Calculated properties

PET-OMat-S (machine-learned potential) run on Ti3NbN4 [P4/mmm] finished: volume of the unit cell (8 atoms) = 80.19 Å³
vdW-DF3-opt1 run on YScCdAg [F-43m] finished: volume of the unit cell (Z = 4) = 355.2 Å³, volume per atom = 22.20 Å³
DFT (PBEsol) run on Ag₂SnSSe₂ [Cmc2₁] finished: cell volume (24 atoms) = 615.9 Å³
vdW-DF2 run on ErBiW₂O₉ [Pnma] finished: cell volume V (52 atoms) = 761.3 Å³, volume per atom = 14.64 Å³
SevenNet-0 (machine-learned potential) run on GeSiCSn [P3m1] (remark: doubtful: it relaxed to a cell whose proportions differ from the given one's by over 8%) finished: cell volume V (12 atoms) = 220.6 Å³, volume per atom = 18.38 Å³
DFT (PBEsol) run on Sr₂Si₃ [Cmcm] finished: volume of the unit cell = 475.8 Å³, number of formula units Z = 4
DFT (r2SCAN) run on Sr₂ZrNbO₆ [P2₁/c] finished: unit cell volume = 269.8 Å³, number of formula units Z = 2, volume per atom = 13.49 Å³
DFT (LDA) run on ScYAlN₃ [P3̄m1] finished: unit cell volume = 131.7 Å³, number of atoms in the cell = 12, volume per atom = 10.98 Å³
DFT (PBEsol) run on NiPtCu₆ [P4/mmm] finished: volume of the unit cell (8 atoms) = 93.92 Å³
DFT (r2SCAN) run on KCuTe [P63/mmc] finished: volume of the conventional unit cell = 171.8 Å³, number of atoms in the cell = 6, volume per atom = 28.63 Å³
PET-OMat-S (machine-learned potential) run on HfSiC2 [P63mc] finished: unit-cell volume = 106.9 Å³, number of formula units Z = 2, volume per atom = 13.37 Å³
DFT (r2SCAN) run on AgFeCl₃ [R3c] finished: conventional cell volume (hexagonal axes) = 632.4 Å³, number of formula units Z = 6
hybrid DFT (HSE06) run on Ag₃NbS₃Se [R3m] finished: volume of the conventional unit cell (hexagonal axes) = 698.1 Å³, number of atoms in the cell = 24
rev-vdW-DF2 run on PNO2H6 [C2/m] (remark: doubtful) finished: conventional cell volume (Z = 2) = 172.9 Å³
SevenNet-0 (machine-learned potential) run on Cd₂SSe [Pmc2₁] finished: volume of the conventional unit cell = 224.3 Å³, number of formula units Z = 2
DFT (r2SCAN) run on MnNi₆AlH [P4mm] finished: unit cell volume (Z = 2) = 181.1 Å³
SCAN run on LaAl [Cmcm] finished: volume of the conventional unit cell (Z = 8) = 421.9 Å³
DFT (r2SCAN) run on Ga2BN2As [Imm2] finished: unit cell volume (12 atoms) = 145.9 Å³, volume per atom = 12.16 Å³
PET-MAD-S 1.6 (machine-learned potential) run on PbGe₄Se₂Te₃ [Cm] finished: cell volume V (Z = 2) = 557.7 Å³
MEAM (force field) run on dhcp Al finished: unit cell volume = 66.40 Å³, number of atoms in the cell = 4
DFT (r2SCAN) run on AuZn [P2₁3] finished: volume of the unit cell = 127.0 Å³, number of atoms in the cell = 8
RPBE run on orthorhombic Ag₈SiS₆ (remark: it relaxed far from the starting structure) finished: unit cell volume (60 atoms) = 1318 Å³, volume per atom = 21.97 Å³
PET-OMat-S (machine-learned potential) run on CuCd₄As₃ [P6̄m2] finished: cell volume V = 184.3 Å³, number of formula units Z = 1, volume per atom = 23.04 Å³
DFT (r2SCAN) run on BiInO₃ [Pnma] finished: conventional cell volume (20 atoms) = 274.8 Å³, volume per atom = 13.74 Å³
DFT (r2SCAN) run on Gd₂AsO₅ [P1̄] finished: unit-cell volume (32 atoms) = 476.2 Å³
DFT (r2SCAN) run on Pt₂O₂F₃ [C2/c] finished: cell volume (28 atoms) = 329.6 Å³, volume per atom = 11.77 Å³
PET-OMat-S (machine-learned potential) run on B2 VRu finished: unit cell volume (2 atoms) = 27.16 Å³
DFT (PBEsol) run on Mg₂ZrCu₄Ge [P4/mmm] finished: volume of the unit cell = 120.5 Å³, number of atoms in the cell = 8, volume per atom = 15.06 Å³
DFT (PBEsol) run on HgGa₂S₄ [Fmm2] finished: volume of the conventional unit cell = 614.5 Å³, number of atoms in the cell = 28
r2SCAN+D3(BJ) run on BiSb₃P₄S₄ [P1] finished: cell volume V = 317.9 Å³, number of atoms in the cell = 12
DFT (PBE) run on Y₃TlZnP₄ [P4̄3m] finished: cell volume V = 272.0 Å³, number of formula units Z = 1
DFT (r2SCAN) run on AgYGaSn [Pmmm] finished: cell volume V = 85.92 Å³, number of atoms in the cell = 4, volume per atom = 21.48 Å³